Task: estimate the DFT-r2SCAN result for Ni5RuPt4 (space group P4/mmm).
Answer: asymmetry parameter η of the Ru EFG tensor 0.00

Q: What does r2SCAN+U give for Li₄PbCu₃F₁₂ (space group Im3̄, cubic)?
A: The asymmetry parameter η of the Cu EFG tensor is 0.10, the magnitude of the Cu quadrupole coupling constant is 86.7 MHz, the Cu NQR frequency ν_NQR (highest line) is 43.4 MHz, the EFG tensor eigenvalue Vzz for F is 7.20 ×10²¹ V/m² and the asymmetry parameter η of the F EFG tensor is 0.04.

Q: What does DFT-r2SCAN give for KLi₂Cu₂As₂ (space group R3̄m, rhombohedral)?
A: The asymmetry parameter η of the Cu EFG tensor is 0.00, the magnitude of the Cu quadrupole coupling constant is 15.8 MHz, the Cu NQR frequency ν_NQR (highest line) is 7.91 MHz, the EFG tensor eigenvalue Vzz for As is -9.33 ×10²¹ V/m², the asymmetry parameter η of the As EFG tensor is 0.00 and the magnitude of the As quadrupole coupling constant is 70.2 MHz.

Task: estimate the DFT-r2SCAN result for Ir2HfAl (space group I4/mmm).
Answer: asymmetry parameter η of the Hf EFG tensor 0.00, EFG tensor eigenvalue Vzz for Al 0.40 ×10²¹ V/m² and asymmetry parameter η of the Al EFG tensor 0.00

Q: What does DFT-r2SCAN give for Ba₄Sr₄Mg (space group I4/m, tetragonal)?
A: The asymmetry parameter η of the Mg EFG tensor is 0.00.

Q: What does DFT-r2SCAN give for Ru₄InSb₁₂ (space group Im3̄, cubic)?
A: The asymmetry parameter η of the Sb EFG tensor is 0.46, the magnitude of the Sb quadrupole coupling constant is 265 MHz and the Sb NQR frequency ν_NQR (highest line) is 76.6 MHz.

Task: estimate the DFT-r2SCAN result for LaMg₂Zn₄ (space group I4/mmm, tetragonal).
Answer: asymmetry parameter η of the Zn EFG tensor 0.07, magnitude of the Zn quadrupole coupling constant 6.19 MHz and Zn NQR frequency ν_NQR (highest line) 1.85 MHz

Q: What does r2SCAN+U give for MnScIrO₆ (space group P3̄1c, trigonal)?
A: The asymmetry parameter η of the Mn EFG tensor is 0.00, the EFG tensor eigenvalue Vzz for Sc is 0.81 ×10²¹ V/m² and the asymmetry parameter η of the Sc EFG tensor is 0.00.

Q: What does DFT-r2SCAN give for Ba₂NiZn₂ (space group R3̄m, rhombohedral)?
A: The asymmetry parameter η of the Zn EFG tensor is 0.00.

Task: estimate the DFT-r2SCAN result for Na5AmO6 (space group C2/m).
Answer: asymmetry parameter η of the Am EFG tensor 0.29

Q: What does DFT-r2SCAN give for Sc₆IrBi₂ (space group P6̄2m, hexagonal)?
A: The asymmetry parameter η of the Bi EFG tensor is 0.00.

Task: estimate the DFT-r2SCAN result for Ba2B12H12 (space group Fm-3).
Answer: asymmetry parameter η of the H EFG tensor 0.11, magnitude of the H quadrupole coupling constant 0.128 MHz and H NQR frequency ν_NQR (highest line) 0.099 MHz

Q: What does DFT-r2SCAN give for LiAuF4 (space group C2/c)?
A: The asymmetry parameter η of the Li EFG tensor is 0.94, the magnitude of the Li quadrupole coupling constant is 0.039 MHz and the Li NQR frequency ν_NQR (highest line) is 0.022 MHz.

Task: estimate the DFT-r2SCAN result for WPt6Au (space group P4/mmm).
Answer: asymmetry parameter η of the W EFG tensor 0.00

Task: estimate the DFT-r2SCAN result for Hf₂ZrIr (space group P4/mmm, tetragonal).
Answer: asymmetry parameter η of the Hf EFG tensor 0.00, EFG tensor eigenvalue Vzz for Zr 4.74 ×10²¹ V/m² and asymmetry parameter η of the Zr EFG tensor 0.00

Task: estimate the r2SCAN+rVV10 result for Rb₃TaTe₄ (space group I4̄3m, cubic).
Answer: asymmetry parameter η of the Te EFG tensor 0.00